Fe9Ti2Y (space group #166) / r²SCAN / net spin moment: 1.47 μ_B/atom
GeNb2O12SrTh2 (space group #15) / r²SCAN / net spin moment: 0.00 μ_B/atom
HfN2Ta (space group #194) / r²SCAN / net spin moment: 0.00 μ_B/atom
CoMn2N4Ru (space group #1) / r²SCAN / net spin moment: 0.00 μ_B/atom
W5Mn3 (space group P4/mmm) / vdW-DF-C09 / net spin moment: 0.35 μ_B/atom
Cd2Mn2SSe3 (space group #1), +1.2% uniaxial strain along [001] / AK13 / net spin moment: 0.00 μ_B/atom
AgC2O6Rb2 (space group #12) / r²SCAN / net spin moment: 0.00 μ_B/atom
USbS (space group I4/mmm) / r²SCAN / net spin moment: 0.90 μ_B/atom
Ga3Y (space group #221) / r²SCAN / net spin moment: 0.00 μ_B/atom
Mo4V5Zn (space group #123) / r²SCAN / net spin moment: 0.00 μ_B/atom
FO4Sb3 (space group #13) / r²SCAN / net spin moment: 0.00 μ_B/atom
BiEuO5V (space group #2) / r²SCAN / net spin moment: 0.88 μ_B/atom
SSe7V2W2 (space group #156) / LDA / net spin moment: 0.13 μ_B/atom
Ba2Rh3 (space group P-3m1) / r²SCAN+rVV10 / net spin moment: 0.29 μ_B/atom
CaH6MnZn (space group #194) / r²SCAN / net spin moment: 0.00 μ_B/atom
FeRh4 (space group #166), at 8 GPa / PBEsol (remark: doubtful) / net spin moment: 0.49 μ_B/atom